Calculated properties

Within MS-B86bl, Mg2PtRhCu4 (I4/mmm) is found to have a unit cell volume of 214.7 Å³, a number of atoms in the cell of 16 and a volume per atom of 13.42 Å³.
Tl2P2S6 (Immm, orthorhombic) was studied in r²SCANh, where its unit cell volume (20 atoms) equals 513.6 Å³.
Ge5Te4S (Imm2) was studied in r²SCAN+rVV10, where its unit cell volume equals 516.8 Å³ and its number of atoms in the cell equals 20.
Within r²SCAN+U, CsLiMoO4 (P3c1) is found to have a unit cell volume of 277.3 Å³ and a number of formula units Z of 2.
Within PBEsol, Mo2IrNi (Pmmm, orthorhombic) is found to have a volume of the unit cell (4 atoms) of 54.91 Å³.
NaZnP (P-6m2, hexagonal) was studied in MS1, where its unit-cell volume equals 61.82 Å³ and its number of atoms in the cell equals 3.
Rh2Pt (Immm) was studied in r2SCAN, where its unit-cell volume (Z = 2) equals 85.44 Å³.
rock-salt KCl (Fm-3m, cubic) was studied in PBEsol, where its cell volume (8 atoms) equals 244.0 Å³.
Within vdW-DF-C09, YCl (R-3m) is found to have a conventional cell volume (hexagonal axes, Z = 6) of 319.5 Å³ and a volume per atom of 26.63 Å³.
Within PET-OMAD-S+D3(BJ) (machine-learned potential), AlOBr (Pmmn, orthorhombic) is found to have a unit-cell volume of 94.62 Å³ and a number of formula units Z of 2.
B2SO6 (Ibam, orthorhombic) was studied in r²SCAN+rVV10, where its unit cell volume (Z = 4) equals 340.9 Å³.
VNb5Sn2 (P-4m2, tetragonal) was studied in PET-OMat-S (machine-learned potential), where its volume of the unit cell equals 147.5 Å³ and its number of atoms in the cell equals 8.
LiMg2MnTe4 (I-42m, tetragonal) was studied in PBE, where its cell volume V equals 520.6 Å³, its number of formula units Z equals 2 and its volume per atom equals 32.54 Å³.
Within SCAN, wurtzite InP (P63mc) is found to have a unit cell volume of 101.9 Å³ and a number of formula units Z of 2.
Within PET-OMat-S (machine-learned potential), LaY4Al2 (R-3m, rhombohedral) is found to have a volume of the conventional unit cell (hexagonal axes, 21 atoms) of 593.0 Å³ and a volume per atom of 28.24 Å³.
TiSnF8 (P2, monoclinic) was studied in r²SCAN+rVV10, where its cell volume (Z = 1) equals 131.6 Å³.